Computed values

antimony selenide (Sb$_{2}$Se$_{3}$) (P$\bar{3}$m1) by r2SCAN+rVV10 → unit cell volume (Z = 1) 138.5 Å³